1. rhombohedral CuAlO₂(011̄2) on a L-Mg₂NF(001) substrate: r²SCAN+rVV10 work of separation 1.51 J/m², shortest distance across 1.95 Å, interface dipole 1.09 eV
2. NaCl-type magnesium selenide, interstitial lithium atom, under the most favorable growth conditions for the defect: r²SCAN with HSE06 band edges formation energy with Fermi level at valence band top (charge +1) -0.92 eV, formation energy with Fermi level at valence band top (charge 0) 1.72 eV